formula; space group; method; unit-cell volume (Z = 4) [Å³]
W3BC; Cmcm; r2SCAN; 232.6